Task: estimate the r2SCAN+rVV10 result for AlTe (P63/mmc).
Answer: K_0 25 GPa

Q: What does HSE06 give for Y3AuS6 (P-1)?
A: The calculated minimum vertical gap between the valence and conduction bands is 1.62 eV, the calculated band-gap energy (incl. SOC) is 1.49 eV and the calculated lowest direct bandgap including spin-orbit interaction is 1.66 eV.

Q: What does r2SCAN give for Y5CuZn4 (P4/mmm)?
A: The D(E_F) is 0.87 per eV per atom.

Task: estimate the r2SCAN result for the (010) surface of Fe5Pt (Cmmm) (ending in FePt over 2 Fe).
Answer: E_vac − E_F 4.44 eV

Q: What does r2SCAN+rVV10 shifted to the HSE06 gap give for C13H9BF2N2S (Cc)?
A: The calculated E_onset − E_g is 0.00 eV, the direct-transition absorption onset at α = 10 × 10⁴ cm⁻¹ is 2.34 eV, the 589 nm absorption coefficient due to k-conserving transitions is 0.00 per μm and the ideal PCE at 0.5 μm absorber thickness (direct transitions only) is 16.2 %.

Task: estimate the r2SCAN+rVV10 with HSE06 band edges result for BaMg₂As₂ (0001) (P3̄m1) on top of MgSiAs₂ (100) (I4̄2d).
Answer: valence band offset (BaMg₂As₂ relative to MgSiAs₂) -0.07 eV and conduction band offset (BaMg₂As₂ relative to MgSiAs₂) -0.25 eV

Q: What does r2SCAN+rVV10 give for NbS2 (P63/mmc)?
A: The E_exf is 24.95 meV/Å^2.

Task: estimate the r2SCAN result for TaWMo2C4 (P2/m).
Answer: volume 10.6 Å³ per atom

Task: estimate the r2SCAN+SOC result for Ac1 Co1 Ir1 O6 (P312, trigonal).
Answer: local orbital moment on Co for spin quantisation along the c axis 0.051 μB

Task: estimate the PET-OMat-S (machine-learned potential) result for Cu substituting for Mn (5-fold site) in Mn4N3 (I4/mmm) (1 in 20).
Answer: substitution energy 1.70 eV

Task: estimate the r2SCAN+rVV10 result for Ba5 O1 Se4 (I4, tetragonal).
Answer: phonon contribution to the Helmholtz free energy (T = 50 K) 18 meV atom⁻¹, phonon contribution to the Helmholtz free energy (T = 100 K) 11 meV atom⁻¹, phonon contribution to the Helmholtz free energy (T = 200 K) -18 meV atom⁻¹, phonon contribution to the Helmholtz free energy (T = 298 K) -60 meV atom⁻¹, phonon contribution to the Helmholtz free energy (T = 600 K) -230 meV atom⁻¹ and phonon contribution to the Helmholtz free energy (T = 1000 K) -516 meV atom⁻¹

Task: estimate the r2SCAN result for Hf2 Mn3 Ta1(011̄2) (P3̄m1, trigonal).
Answer: E_vac − E_F 4.43 eV